DFT results

Task: estimate the r2SCAN result for Ca2LaO3 [P-3m1].
Answer: density of states within about 0.2 eV of the Fermi level 0.214 states/eV per atom, shear modulus (Hill average) 74.03 GPa, Young's modulus (Hill average) 184.0 GPa, elastic constant C11 208.7 GPa, elastic constant C12 62.92 GPa and elastic constant C13 77.97 GPa

Q: What does r²SCAN with HSE06 band edges give for oxygen-site sulfur in MgP2O6 [C2/c] (site 8f at 0.08 0.11 0.15) (remark: further charges may be stable)?
A: The transition level above valence band (+1/0) is 0.93 eV and the transition level below conduction band (+1/0) is 6.81 eV.

Q: What does r2SCAN give for Ni3Pt4Si [I4/mmm]?
A: The states at Fermi level with spin-orbit coupling is 0.97 per eV per atom and the cohesive energy with spin-orbit coupling is 5.14 eV/atom.

Task: estimate the r2SCAN result for Sc2Mg2Fe [I4/mmm].
Answer: states at the Fermi level per eV per atom of its element (Sc 3d) 0.54 and states at the Fermi level per eV per atom of its element (Fe 3d) 1.13